First-principles data

Calculations on tetragonal Ga4Ni3Co (I4/mmm, #139) with DFT-r2SCAN yield a bulk modulus of 172 GPa.
Calculations on tetragonal InRh4La2Ge3 (P-4m2, #115) with DFT-r2SCAN yield a formation energy of -0.88 eV/atom.
Calculations on tetragonal Ga3Au4CuBa2 (P-4m2, #115) with DFT-r2SCAN yield an imaginary part of the interband dielectric function at 0.5 eV of 54, an imaginary part of the interband dielectric function at 0.75 eV of 32, an imaginary part of the interband dielectric function at 1 eV of 34, an imaginary part of the interband dielectric function at 1.25 eV of 28, an imaginary part of the interband dielectric function at 1.5 eV of 24 and an imaginary part of the interband dielectric function at 2 eV of 18.
Calculations on monoclinic TiCr2Na3S6 (C2/m, #12) with DFT-HSE06 yield a calculated band-gap energy of 2.05 eV.
With r²SCAN+rVV10, we obtain for triclinic AgSb2F12 (016) (P-1, #2) an E_surf of 0.20 J/m2.
With r²SCAN+rVV10, we obtain for Cs2CuCrS4 (C2/c) a S 3p electron count per atom (filled states) of 4.8 and a mean energy of the filled sulfur 3p states measured from the valence band edge of -2.92 eV.
Calculations on tetragonal GaIn8 (I4/mmm, #139) with DFT-r2SCAN yield a worst-axis resistivity scaling figure of merit ρ_0 × λ of 9.02 ×10⁻¹⁶ Ω m².
With DFT-PBEsol, we obtain for triclinic BiTlNa2IBr5 (P1, #1) a bulk modulus of 16 GPa.